First-principles data

DFT (r2SCAN) predicts that ordered YAs₀.₈P₀.₂ (space group #87) has a distance between the nearest yttrium and phosphorus atoms of 2.86 Å and a distance between the nearest yttrium and arsenic atoms of 2.90 Å.
DFT (r2SCAN) gives B₂LaN₂Ni₂Y (space group #99) an electric field gradient (EFG) Vzz at lanthanum nuclei of 1.54 ×10²¹ V/m², an asymmetry parameter of the electric field gradient at La of 0.00, a modulus of the lanthanum nuclear quadrupole coupling e²Qq/h of 7.67 MHz, a maximum lanthanum nuclear quadrupole resonance (NQR) frequency of 1.64 MHz, an electric field gradient (EFG) Vzz at yttrium nuclei of -3.31 ×10²¹ V/m² and an asymmetry parameter of the electric field gradient at Y of 0.00.
DFT (r2SCAN) gives ZrNbGe2Sb2 (space group P4mm) (-3% biaxial strain in the (001) plane, other dimensions held) a lowest optical phonon frequency at Γ (imaginary shown as negative) of 113.4 cm-1.
DFT (r2SCAN) predicts that In₃O₂Y₆ (space group #139) has a C11 of 108 GPa, a C12 of 59.5 GPa, a C13 of 48.1 GPa, a C33 of 104 GPa, a C44 of 28.6 GPa and a C66 of 62.7 GPa.
SOGGA predicts that AsNbPTa (space group #7) ((010) in-plane biaxial strain of +1%) has a lowest optical phonon frequency at Γ (imaginary shown as negative) of 115.8 cm-1.
DFT (r2SCAN) gives C₂InTi₄Zn (space group #187) a (ρλ)_max (worst transport axis) of 69.2 ×10⁻¹⁶ Ω m².
SevenNet-0 (machine-learned potential) predicts that ordered Mo₀.₅W₁.₅N (space group #25) has an atomic volume of 12.3 Å3/atom.
hybrid DFT (HSE06) gives a (001)-oriented surface of BaO₆PV (space group #14) (outermost layer O, subsurface BaV, from the bulk band edges) a VBM depth below vacuum of 8.20 eV.